Computed values

I2Pb2Te (space group R-3m) | DFT-HSE06 | N_v*K* for holes (HSE06) 1.1 | HSE06 hole effective mass along the lightest direction 0.25 m_0 | maximum effective mass of holes over all directions with the HSE06 hybrid functional 1.25 m_0 | minimum vertical separation between the two highest valence bands near the VBM (HSE06) 0.58 eV | assured hole complexity factor calculated with the HSE06 hybrid functional 1.1 | assured hole density-of-states effective mass (HSE06) 0.37 m_0
AgCdAlTe3 (space group Cm) | DFT-HSE06 | N_v*K* for holes (HSE06) 1.6 | HSE06 hole effective mass along the lightest direction 0.17 m_0 | maximum effective mass of holes over all directions with the HSE06 hybrid functional 3.35 m_0 | minimum vertical separation between the two highest valence bands near the VBM (HSE06) 0.30 eV | assured hole complexity factor calculated with the HSE06 hybrid functional 1.6 | assured hole density-of-states effective mass (HSE06) 0.55 m_0
tin tantalum oxide (SnTa2O6) (space group P-31m) | DFT-HSE06 | N_v*K* for holes (HSE06) 1.0 | HSE06 hole effective mass along the lightest direction 0.52 m_0 | maximum effective mass of holes over all directions with the HSE06 hybrid functional 0.67 m_0 | minimum vertical separation between the two highest valence bands near the VBM (HSE06) 2.77 eV | assured hole complexity factor calculated with the HSE06 hybrid functional 1.0 | assured hole density-of-states effective mass (HSE06) 0.60 m_0